First-principles data

Ag2In2GeS6 (Cc) by derived from AMSET without the carriers' screening of phonons (r2SCAN's bands fitted to HSE06's, with spin-orbit coupling), and from the phonons' Boltzmann equation (r2SCAN) => maximum n-type thermoelectric figure of merit at 600 K (κ_L scaled from 300 K) 0.382